When Cs2MnGeCl6 (Amm2, No. 38) is calculated with HSE06+D3, the formation energy from the elements is -1.76 eV per atom.
When a freestanding sheet of 3R-MoSSe (2-layer slab) is calculated with PBE+rVV10L, the cleavage energy is 0.35 J/m^2.
We ran r2SCAN+rVV10 on UNTe (P4/nmm) and found that its formation energy from the elements is -1.46 eV per atom.
When Mg3ZnO4 (Pm-3m, No. 221) (-3% (001) biaxial strain) is calculated with DFT (PBEsol), the calculated band-gap energy is 2.24 eV.
We ran PBE+U on Cr4O5(OH)3 (Pm, No. 6) and found that its formation energy from the elements is -1.95 eV per atom.
When SrUTi2O6 (C2, No. 5) is calculated with DFT (r2SCAN), the maximum local moment m_max is 2.38 μ_B, the μ0M is 0.21 T, the abs((N_↑ − N_↓)/(N_↑ + N_↓)) at EF is 48 % and the energy of the lowest non-ferromagnetic order relative to the ferromagnetic state is 24 meV per magnetic atom.
When beta-brass (CuZn) is calculated with PBEsol with the coupling to phonons, the linear specific heat coefficient is 1.51 mJ/(mol K²).
When CuMnF5 (C2/c, No. 15) is calculated with DFT (r2SCAN), the calculated direct gap Eg^dir is 0.42 eV.